Calculated properties

r2SCAN+U predicts that Zn4Cr3P8O28Te (space group P1) has a mean atomic volume of 12.0 Å³ per atom.

r2SCAN+U gives MnMg₃O₄ (space group Cmmm, No. 65) a dE_g/dP of 28.8 meV/GPa, a computed band gap volume deformation potential of -4.74 eV, a computed dE_g^dir/d ln V of -4.74 eV, a d ln μ/d ln V of the magnetic moment μ of 0.08 and an incompressibility K of 164 GPa.

r2SCAN+rVV10 gives amorphous (Zr₀.₃₂Si₀.₁₇Te₀.₅₁)O₂ (remark: a learned potential made the glass) an electronic dielectric constant of 4.07 and a static dielectric constant (electronic + ionic) of 15.8.

DFT-r2SCAN gives STAS (TaAl₃Sr₃Si₂O₁₄) (remark: signs depend on the cell's orientation) a r11 (electronic contribution) of 0.35 pm/V and a r41 (electronic contribution) of 0.00 pm/V.

r2SCAN+U predicts that Ta₂CrMg₂O₈ (space group P1̄, No. 2) has a mean Bader charge on magnesium atoms of 1.76 e, a mean Bader charge on chromium atoms of 1.57 e, a mean Bader charge on tantalum atoms of 2.97 e and a mean Bader charge on oxygen atoms of -1.38 e.

DFT-r2SCAN gives LuFeGe2 (space group Cmcm) (-1.5% biaxial strain in the (001) plane) a lattice parameter along the a axis of 3.990 Å, a b of 16.55 Å, a lattice parameter c of 4.125 Å, a volumetric mass density of 9.172 g cm⁻³, a mean distance to the closest neighbouring atom of 2.449 Å and a shortest Lu–neighbor distance in the first coordination shell of 3.015 Å.

DFT-r2SCAN gives BaHfAs₂O₈ (space group P3̄, No. 147) a mean atomic volume of 15.5 Å³ per atom.

r2SCAN+rVV10 predicts that the Al₁₆Pd₇Hf₆(331) surface (space group Fm3̄m, No. 225) has a surface energy σ of 2.05 J m-2.

DFT-r2SCAN gives Fe₂Zr₃Ge₄ (space group C2/m, No. 12) a bulk modulus K of 131 GPa.

DFT-r2SCAN predicts that Mg₂Sc (space group C2/m, No. 12) has a DOS at the Fermi level of 0.60 per eV per atom.

r2SCAN+rVV10 shifted to the HSE06 gap gives C₂₀H₁₈N₄O₄ (space group P1̄, No. 2) a refractive index n at 35° from [010] (λ = 589 nm) of 1.58, a principal refractive index at 589 nm (axis inclined 52° to c) of 1.93 and a n(589 nm) at 36° from the a axis of 2.30.

DFT-r2SCAN gives Ag₂CuSr₃ (space group Pnma, No. 62) a formation energy per atom of -0.19 eV/atom.

r2SCAN+U predicts that TlFe₃S₂O₁₄H₆ (space group R3̄m, No. 166) has a Pugh's ductility index (B/G) of 1.41, a speed of longitudinal sound waves of 4.93 km s⁻¹, a transverse elastic wave velocity v_t of 2.98 km s⁻¹, an average sound velocity of 3.29 km s⁻¹, a Debye temperature (Θ_D) of 445 K and a lower limit of lattice thermal conductivity of 1.3 W m-1 K-1.

r2SCAN-L gives RhCu2Al (space group P4/mmm) a computed E_gap of 0.00 eV.

r2SCAN + spin-orbit coupling gives CB electrons in VTaO₅ (space group P4/n, No. 85) a thermopower at 300 K for a doping level of 1e+18 cm⁻³ of -574 uV/K, a thermopower at 300 K for a doping level of 1e+19 cm⁻³ of -377 uV/K, a thermopower at 300 K for a doping level of 1e+20 cm⁻³ of -192 uV/K and a thermopower at 300 K for a doping level of 1e+21 cm⁻³ of -52 uV/K.

AMSET without the carriers' screening of phonons (r2SCAN's bands fitted to HSE06's, with spin-orbit coupling) gives MgTe (space group P6₃/mmc, No. 194) (temperature: 900, bands: hse06, carriers: electrons, doping: 19) an AMSET-predicted Seebeck coefficient α at 900 K for 10¹⁹ cm⁻³ electron doping of -352 uV/K, an AMSET-calculated power factor (PF) at 900 K, maximised over electron concentration of 12.7 μW/(cm K²), a (S²σ)_max along the best-performing axis (n-type, T = 900 K, AMSET) of 13.5 μW/(cm K²), a thermoelectric power factor (PF) anisotropy ratio, best/worst axis, with electron doping optimised for the best axis (AMSET, T = 900 K) of 1.1 and a peak n-type ZT at 900 K with an assumed lattice thermal conductivity of 0.68.